Ti4InAlN2 [P-6m2]
functional: DFT-r2SCAN
spectral position of the reflectivity minimum: 740 nm
reflectance at the dip: 49 %

tetragonal WNiRhIr [I-4m2]
functional: DFT-r2SCAN
spectral position of the reflectivity minimum: 540 nm
reflectance at the dip: 56 %